| Crystal | Space group | Functional | Remark | Result |
|---|---|---|---|---|
| w-boron nitride | - | PBE+D3 | - | volume of the conventional unit cell (4 atoms) 23.72 Å³; volume per atom 5.931 Å³ |
| Pd6In2SnSb | P-6m2 | PET-OMat-S (machine-learned potential) | - | volume of the conventional unit cell 194.2 Å³; number of formula units Z 1; volume per atom 19.42 Å³ |
| Sr$_2$Fe$_4$GeP$_3$ | Amm2, #38 | DFT-r2SCAN | - | volume of the conventional unit cell (20 atoms) 332.2 Å³ |
| Zr$_2$O$_2$TeS | Imma, #74 | r²SCAN+D3(BJ) | - | volume of the conventional unit cell 440.5 Å³; number of formula units Z 4 |
| platinum digermanide (PtGe$_2$) | Pa-3, #205 | DFT-PBE | - | volume of the conventional unit cell 229.7 Å³; number of atoms in the cell 12 |
| InSbGeTe$_4$ | R3m, #160 | rev-vdW-DF2 | - | volume of the conventional unit cell (hexagonal axes) 638.4 Å³; number of formula units Z 3 |
| HfZrO4 | I-4m2 | DFT-r2SCAN | - | volume of the conventional unit cell 169.8 Å³; number of atoms in the cell 12 |
| zinc-blende aluminum phosphide | F-43m, #216 | CHGNet 0.3.0 (machine-learned potential) | - | volume of the conventional unit cell 167.5 Å³; number of atoms in the cell 8 |
| FeTiAs | P-62m, #189 | TM | doubtful | volume of the conventional unit cell 129.7 Å³; number of formula units Z 3; volume per atom 14.41 Å³ |
| OsSbS | P2$_1$/c, #14 | DFT-r2SCAN | - | volume of the conventional unit cell 224.1 Å³; number of formula units Z 4 |
| LaPd$_2$Al | Pmmn, #59 | DFT-r2SCAN | - | volume of the conventional unit cell (Z = 2) 168.7 Å³ |
| TiGe3O8 | P3m1 | DFT-PBEsol | - | volume of the conventional unit cell (Z = 1) 260.6 Å³; volume per atom 21.72 Å³ |